Sc5Cu4In (space group No. 123); r²SCAN; (ρλ)_max (worst transport axis): 15.4 ×10⁻¹⁶ Ω m²
Sr2Pt2Al (space group No. 15); r²SCAN; (ρλ)_max (worst transport axis): 68.5 ×10⁻¹⁶ Ω m²
La4AlTe3 (space group No. 13); r2SCAN+rVV10; (ρλ)_max (worst transport axis): 43.8 ×10⁻¹⁶ Ω m²
Sc2Pt3Si5 (space group Cmc21); r²SCAN; (ρλ)_max (worst transport axis): 124 ×10⁻¹⁶ Ω m²
ScNbGe (space group I4/mmm); r²SCAN; (ρλ)_max (worst transport axis): 39.9 ×10⁻¹⁶ Ω m²
TiAuSi (space group No. 62); r²SCAN; (ρλ)_max (worst transport axis): 27.6 ×10⁻¹⁶ Ω m²
Fe2RhAl3 (space group P4/mmm); r²SCAN; (ρλ)_max (worst transport axis): 32.0 ×10⁻¹⁶ Ω m²
Mg3PdGa12 (space group No. 123); r²SCAN; (ρλ)_max (worst transport axis): 10.5 ×10⁻¹⁶ Ω m²